Simulation summary

Compound	Space group	Theory	Result
beta-TiFeH	No. 51	r2SCAN	d$_{NN}$(Fe–H) 1.70 Å; d$_{NN}$(Ti–H) 2.17 Å
CuPdF4	P21/c	r2SCAN+rVV10	d$_{NN}$(Cu–F) 1.87 Å; d$_{NN}$(Pd–F) 1.97 Å
La$_2$PtCu$_3$	No. 25	r2SCAN	shortest Cu–Cu distance 2.43 Å; d$_{NN}$(Pt–Cu) 2.56 Å; d$_{NN}$(La–Cu) 3.11 Å; d$_{NN}$(La–Pt) 3.13 Å
monoclinic GeAs	C2/m	r2SCAN+rVV10	d$_{NN}$(Ge–As) 2.44 Å; shortest Ge–Ge distance 2.45 Å
Ba$_2$Mg$_4$InSn$_3$	No. 115	r2SCAN	d$_{NN}$(Mg–Sn) 2.84 Å; d$_{NN}$(Mg–In) 2.95 Å; d$_{NN}$(Ba–Sn) 3.72 Å
C$_7$H$_5$N$_3$O$_2$	No. 2	r2SCAN+rVV10	d$_{NN}$(H–O) 1.02 Å; d$_{NN}$(C–H) 1.08 Å; shortest N–N distance 1.13 Å; d$_{NN}$(C–O) 1.24 Å; shortest C–C distance 1.39 Å
Ba$_2$CaPt$_7$B$_2$	No. 166	r2SCAN	d$_{NN}$(Pt–B) 2.16 Å; shortest Pt–Pt distance 2.76 Å; d$_{NN}$(Ca–Pt) 3.16 Å; d$_{NN}$(Ba–Pt) 3.28 Å
La4Bi2SeS	Imma	r2SCAN+rVV10	d$_{NN}$(La–S) 3.03 Å; d$_{NN}$(La–Se) 3.08 Å; d$_{NN}$(La–Bi) 3.23 Å
CsTlSeO3	P-3m1	r2SCAN	d$_{NN}$(Se–O) 1.70 Å; d$_{NN}$(Tl–O) 2.79 Å; d$_{NN}$(Cs–O) 3.27 Å
Ca8Zn2Al	Immm	r2SCAN	d$_{NN}$(Ca–Zn) 3.21 Å; shortest Ca–Ca distance 3.31 Å; d$_{NN}$(Ca–Al) 3.35 Å
Cs$_2$KTl$_3$F$_6$	No. 12	r2SCAN	d$_{NN}$(K–F) 2.54 Å; d$_{NN}$(Tl–F) 2.55 Å; d$_{NN}$(Cs–F) 2.92 Å
Rh$_2$VGa	No. 123	r2SCAN	d$_{NN}$(Rh–Ga) 2.60 Å; d$_{NN}$(Rh–V) 2.65 Å
HfTiP	No. 62	r2SCAN	d$_{NN}$(Ti–P) 2.50 Å; d$_{NN}$(Hf–P) 2.68 Å
Sr$_8$PtAgAu$_2$	No. 10	r2SCAN	d$_{NN}$(Sr–Pt) 3.01 Å; d$_{NN}$(Sr–Au) 3.11 Å; d$_{NN}$(Sr–Ag) 3.19 Å
C$_{12}$H$_{13}$CuN$_3$O$_8$	No. 2	r2SCAN+rVV10	d$_{NN}$(H–O) 0.98 Å; d$_{NN}$(N–H) 1.02 Å; d$_{NN}$(H–C) 1.08 Å; d$_{NN}$(N–O) 1.23 Å; d$_{NN}$(C–O) 1.24 Å; d$_{NN}$(N–C) 1.34 Å
Y$_2$GaBi	No. 63	r2SCAN+rVV10	shortest Ga–Ga distance 2.70 Å; d$_{NN}$(Y–Bi) 3.05 Å